DFT results

Zr3O (space group R-3c) was studied in DFT-PBE, where its conventional cell volume (hexagonal axes) equals 433.4 Å³ and its number of formula units Z equals 6.

Cs₃Sn₂Br₇ (space group No. 139) was studied in HSEsol, where its conventional cell volume (24 atoms) equals 969.6 Å³.

Within DFT-r2SCAN, Nd2Zr2O7 (space group Fd-3m) is found to have a conventional cell volume of 1227 Å³ and a number of formula units Z of 8.

C₉H₁₄EuN₃O₁₀S₃ (space group No. 2) was studied in r²SCAN+rVV10, where its conventional cell volume equals 814.4 Å³ and its number of formula units Z equals 2.